Simulation summary

Within r2SCAN, Hg1 Np1 O6 Pb2 (space group R3, No. 146) is found to have an electron density of states mass of 1.5 m_e, an effective density of conduction states at 300 K of 4.6e+19 per cm³, a distance to the next conduction band of its spin of 0.41 eV, a hole density of states mass of 23 m_e, an effective density of valence states at 300 K of 2.8e+21 per cm³ and a distance to the next valence band of its spin of 0.25 eV.